Calculated properties

At the PBEsol+DMFT level, HfTiZrSn (space group P4mm) shows a largest paramagnetic-state d-shell local moment at long times of 0.277 Bohr magnetons, an instantaneous d-shell moment (maximum over sites) of 1.674 Bohr magnetons and a m*/m_band of 1.098. According to PBEsol+DMFT, Cr substituting for Mo (site 2 of 2) in Cu3Mo2O9 (space group P-1) (1 in 4) has a largest paramagnetic-state d-shell local moment at long times of 0.859 Bohr magnetons and an instantaneous d-shell moment (maximum over sites) of 1.658 Bohr magnetons. According to PBEsol+DMFT, HfTiBS (space group P-3m1) has a largest paramagnetic-state d-shell local moment at long times of 0.125 Bohr magnetons, an instantaneous d-shell moment (maximum over sites) of 1.559 Bohr magnetons and a m*/m_band of 1.109. According to PBEsol+DMFT, Ru2O2BrF3 (space group No. 5) has a largest paramagnetic-state d-shell local moment at long times of 0.164 Bohr magnetons, an instantaneous d-shell moment (maximum over sites) of 1.450 Bohr magnetons and a m*/m_band of 1.233.